{"compound": "niobium vanadium iridium germanide (NbVIr2Ge2)", "space_group": "Pm", "method": "r²SCAN", "elastic stiffness C44 [GPa]": 94.2, "elastic stiffness C55 [GPa]": 94.9, "elastic stiffness C66 [GPa]": 58.2, "elastic stiffness C15 [GPa]": 0.2, "elastic stiffness C25 [GPa]": 0.0, "elastic stiffness C35 [GPa]": -0.2}
{"compound": "Ta2PdSe2S4", "space_group": "C2/m", "method": "r²SCAN+rVV10", "elastic stiffness C44 [GPa]": 17.3, "elastic stiffness C55 [GPa]": 18.8, "elastic stiffness C66 [GPa]": 12.1, "elastic stiffness C15 [GPa]": 2.9, "elastic stiffness C25 [GPa]": 4.1, "elastic stiffness C35 [GPa]": 22.3}
{"compound": "Ba2Te3O8", "space_group": "C2/c", "method": "r²SCAN+rVV10", "elastic stiffness C46 [GPa]": 1.1}
{"compound": "Yb-Au-Cd compound YbAuCd", "space_group": "Pnma", "method": "r²SCAN", "elastic stiffness C44 [GPa]": 36.4, "elastic stiffness C55 [GPa]": 21.0, "elastic stiffness C66 [GPa]": 37.5}
{"compound": "Y-Co-Ru-Al compound Y2CoRuAl", "space_group": "Imm2", "method": "r²SCAN", "elastic stiffness C11 [GPa]": 147, "elastic stiffness C12 [GPa]": 75.1, "elastic stiffness C13 [GPa]": 81.6, "elastic stiffness C22 [GPa]": 125, "elastic stiffness C23 [GPa]": 51.7, "elastic stiffness C33 [GPa]": 170}
{"compound": "K3NaP2O6F2", "space_group": "P-3m1", "method": "r²SCAN", "elastic stiffness C11 [GPa]": 73.9, "elastic stiffness C12 [GPa]": 25.5, "elastic stiffness C13 [GPa]": 14.4, "elastic stiffness C33 [GPa]": 82.5, "elastic stiffness C44 [GPa]": 9.4, "elastic stiffness C14 [GPa]": -3.3}
{"compound": "InAsS4", "space_group": "I-4", "method": "r²SCAN+rVV10", "elastic stiffness C11 [GPa]": 37.2, "elastic stiffness C12 [GPa]": 7.6, "elastic stiffness C13 [GPa]": 23.3, "elastic stiffness C33 [GPa]": 35.7, "elastic stiffness C44 [GPa]": 21.3, "elastic stiffness C66 [GPa]": 12.4}
{"compound": "Ca-In-Ga compound Ca2InGa6", "space_group": "P-3m1", "method": "r²SCAN", "elastic stiffness C11 [GPa]": 88.1, "elastic stiffness C12 [GPa]": 40.1, "elastic stiffness C13 [GPa]": 36.4, "elastic stiffness C33 [GPa]": 109, "elastic stiffness C44 [GPa]": 22.5, "elastic stiffness C14 [GPa]": -10.9}
{"compound": "niobium vanadium sulfide (Nb4VS8)", "space_group": "P63/mmc", "method": "r²SCAN", "elastic stiffness C11 [GPa]": 207, "elastic stiffness C12 [GPa]": 55.3, "elastic stiffness C13 [GPa]": 35.2, "elastic stiffness C33 [GPa]": 137, "elastic stiffness C44 [GPa]": 55.6}
{"compound": "Ta-W-Mo compound TaWMo4", "space_group": "Cmmm", "method": "r²SCAN", "elastic stiffness C11 [GPa]": 427, "elastic stiffness C12 [GPa]": 167, "elastic stiffness C13 [GPa]": 221, "elastic stiffness C22 [GPa]": 480, "elastic stiffness C23 [GPa]": 166, "elastic stiffness C33 [GPa]": 428}
{"compound": "Ba-Au-Zn compound BaAuZn", "space_group": "P63/mmc", "method": "r²SCAN", "elastic stiffness C11 [GPa]": 66.9, "elastic stiffness C12 [GPa]": 52.0, "elastic stiffness C13 [GPa]": 31.4, "elastic stiffness C33 [GPa]": 47.0, "elastic stiffness C44 [GPa]": 11.7}
{"compound": "copper nickel cobalt fluoride (CuNiCoF6)", "space_group": "C2/c", "method": "r²SCAN+U", "elastic stiffness C46 [GPa]": 4.1}
{"compound": "Ti-Ta-Ru compound Ti3TaRu4", "space_group": "Pmmm", "method": "r²SCAN", "elastic stiffness C44 [GPa]": 158, "elastic stiffness C55 [GPa]": 98.8, "elastic stiffness C66 [GPa]": 99.0}
{"compound": "Sr-Ga-Sn compound Sr3Ga4Sn2", "space_group": "C2/m", "method": "r²SCAN", "elastic stiffness C11 [GPa]": 71.9, "elastic stiffness C12 [GPa]": 23.3, "elastic stiffness C13 [GPa]": 25.4, "elastic stiffness C22 [GPa]": 117, "elastic stiffness C23 [GPa]": 21.8, "elastic stiffness C33 [GPa]": 92.1}
{"compound": "C24H18CuN2O8", "space_group": "P-1", "method": "r²SCAN+rVV10", "elastic stiffness C24 [GPa]": 2.9, "elastic stiffness C25 [GPa]": 1.4, "elastic stiffness C26 [GPa]": 10.5, "elastic stiffness C34 [GPa]": 8.9, "elastic stiffness C35 [GPa]": 15.9, "elastic stiffness C36 [GPa]": 1.6}
{"compound": "calcium copper phosphide (Ca2Cu6P5)", "space_group": "I4/mmm", "method": "r²SCAN", "elastic stiffness C11 [GPa]": 201, "elastic stiffness C12 [GPa]": 40.9, "elastic stiffness C13 [GPa]": 74.9, "elastic stiffness C33 [GPa]": 175, "elastic stiffness C44 [GPa]": 67.1, "elastic stiffness C66 [GPa]": 30.0}